Computed values

RbMnCl3 (Pm-3m) by r²SCAN+U -> EFG V<sub>zz</sub> (Rb) 0.00 ×10²¹ V/m², EFG V<sub>zz</sub> (Mn) 0.00 ×10²¹ V/m², EFG V<sub>zz</sub> (Cl) 9.98 ×10²¹ V/m², chlorine electric field gradient (EFG) asymmetry parameter 0.00, magnitude of e²qQ/h at the Cl site 19.7 MHz, highest pure quadrupole resonance frequency of chlorine 9.86 MHz
Ba<sub>2</sub>CuMgV<sub>2</sub>F<sub>14</sub> (No. 15) by r²SCAN+U -> EFG V<sub>zz</sub> (Ba) -4.66 ×10²¹ V/m², barium electric field gradient (EFG) asymmetry parameter 0.38, magnitude of e²qQ/h at the Ba site 26.6 MHz, highest pure quadrupole resonance frequency of barium 13.6 MHz, EFG V<sub>zz</sub> (Cu) -18.5 ×10²¹ V/m², copper electric field gradient (EFG) asymmetry parameter 0.09
FeCo<sub>5</sub>Ge<sub>3</sub> (No. 193) by r2SCAN -> EFG V<sub>zz</sub> (Fe) -6.55 ×10²¹ V/m², iron electric field gradient (EFG) asymmetry parameter 0.00, EFG V<sub>zz</sub> (Ge) 6.94 ×10²¹ V/m², germanium electric field gradient (EFG) asymmetry parameter 0.18, magnitude of e²qQ/h at the Ge site 32.9 MHz, highest pure quadrupole resonance frequency of germanium 5.47 MHz
K<sub>3</sub>ReClF<sub>6</sub> (No. 127) by r2SCAN -> EFG V<sub>zz</sub> (Re) 6.19 ×10²¹ V/m², rhenium electric field gradient (EFG) asymmetry parameter 0.42, magnitude of e²qQ/h at the Re site 290 MHz, highest pure quadrupole resonance frequency of rhenium 84.3 MHz, EFG V<sub>zz</sub> (Cl) 0.91 ×10²¹ V/m², chlorine electric field gradient (EFG) asymmetry parameter 0.00
LiPdIrF<sub>6</sub> (No. 163) by r2SCAN -> EFG V<sub>zz</sub> (Li) -0.022 ×10²¹ V/m², lithium electric field gradient (EFG) asymmetry parameter 0.00, magnitude of e²qQ/h at the Li site 0.021 MHz, highest pure quadrupole resonance frequency of lithium 0.011 MHz, EFG V<sub>zz</sub> (F) 15.2 ×10²¹ V/m², fluorine electric field gradient (EFG) asymmetry parameter 0.59
Mn<sub>5</sub>Co (No. 65) by r2SCAN -> EFG V<sub>zz</sub> (Co) 0.53 ×10²¹ V/m², cobalt electric field gradient (EFG) asymmetry parameter 0.84, magnitude of e²qQ/h at the Co site 5.43 MHz, highest pure quadrupole resonance frequency of cobalt 1.08 MHz
La<sub>6</sub>Ni<sub>2</sub>N (No. 14) by r2SCAN -> EFG V<sub>zz</sub> (Ni) 7.28 ×10²¹ V/m², nickel electric field gradient (EFG) asymmetry parameter 0.34, magnitude of e²qQ/h at the Ni site 28.5 MHz, highest pure quadrupole resonance frequency of nickel 14.5 MHz, EFG V<sub>zz</sub> (N) -0.75 ×10²¹ V/m², nitrogen electric field gradient (EFG) asymmetry parameter 0.48
C<sub>15</sub>H<sub>12</sub>BrN<sub>3</sub>O (No. 4) by r²SCAN+rVV10 -> EFG V<sub>zz</sub> (O) -17.7 ×10²¹ V/m², oxygen electric field gradient (EFG) asymmetry parameter 0.27, magnitude of e²qQ/h at the O site 11.0 MHz, highest pure quadrupole resonance frequency of oxygen 3.25 MHz, EFG V<sub>zz</sub> (Br) 77.0 ×10²¹ V/m², bromine electric field gradient (EFG) asymmetry parameter 0.03
Sr6ZnOs2O12 (C2/m) by r2SCAN -> EFG V<sub>zz</sub> (Zn) -5.28 ×10²¹ V/m², zinc electric field gradient (EFG) asymmetry parameter 0.06, magnitude of e²qQ/h at the Zn site 15.6 MHz, highest pure quadrupole resonance frequency of zinc 4.67 MHz
rubidium copper trichloride (No. 15) by r²SCAN+U+rVV10 -> EFG V<sub>zz</sub> (Rb) 2.78 ×10²¹ V/m², rubidium electric field gradient (EFG) asymmetry parameter 0.57, magnitude of e²qQ/h at the Rb site 8.97 MHz, highest pure quadrupole resonance frequency of rubidium 4.72 MHz
YbCd<sub>2</sub>Sb<sub>2</sub> (No. 164) by r²SCAN+rVV10 -> EFG V<sub>zz</sub> (Cd) 0.24 ×10²¹ V/m², cadmium electric field gradient (EFG) asymmetry parameter 0.00, EFG V<sub>zz</sub> (Sb) 1.48 ×10²¹ V/m², antimony electric field gradient (EFG) asymmetry parameter 0.00, magnitude of e²qQ/h at the Sb site 19.5 MHz, highest pure quadrupole resonance frequency of antimony 5.84 MHz
ZnPdBr<sub>6</sub> (No. 12) by r²SCAN+rVV10 -> EFG V<sub>zz</sub> (Zn) 1.12 ×10²¹ V/m², zinc electric field gradient (EFG) asymmetry parameter 0.29, magnitude of e²qQ/h at the Zn site 3.30 MHz, highest pure quadrupole resonance frequency of zinc 0.975 MHz
Na<sub>2</sub>Al<sub>2</sub>SnS<sub>6</sub> (No. 12) by r2SCAN -> EFG V<sub>zz</sub> (Na) -0.42 ×10²¹ V/m², sodium electric field gradient (EFG) asymmetry parameter 0.35, magnitude of e²qQ/h at the Na site 1.06 MHz, highest pure quadrupole resonance frequency of sodium 0.539 MHz, EFG V<sub>zz</sub> (Al) 0.23 ×10²¹ V/m², aluminum electric field gradient (EFG) asymmetry parameter 0.17
AgCuRuF<sub>6</sub> (No. 102) by r2SCAN -> EFG V<sub>zz</sub> (Ag) -4.16 ×10²¹ V/m², silver electric field gradient (EFG) asymmetry parameter 0.52, EFG V<sub>zz</sub> (Cu) 7.18 ×10²¹ V/m², copper electric field gradient (EFG) asymmetry parameter 0.55, magnitude of e²qQ/h at the Cu site 38.2 MHz, highest pure quadrupole resonance frequency of copper 20.0 MHz
TiSeS (No. 11) by r²SCAN+rVV10 -> EFG V<sub>zz</sub> (Ti) -1.92 ×10²¹ V/m², titanium electric field gradient (EFG) asymmetry parameter 0.09, magnitude of e²qQ/h at the Ti site 11.5 MHz, highest pure quadrupole resonance frequency of titanium 2.46 MHz, EFG V<sub>zz</sub> (Se) 4.00 ×10²¹ V/m², selenium electric field gradient (EFG) asymmetry parameter 1
L12 Mn<sub>3</sub>Sb (No. 221) by r2SCAN -> EFG V<sub>zz</sub> (Mn) 3.98 ×10²¹ V/m², manganese electric field gradient (EFG) asymmetry parameter 0.99, magnitude of e²qQ/h at the Mn site 31.7 MHz, highest pure quadrupole resonance frequency of manganese 8.41 MHz, EFG V<sub>zz</sub> (Sb) 4.57 ×10²¹ V/m², antimony electric field gradient (EFG) asymmetry parameter 0.00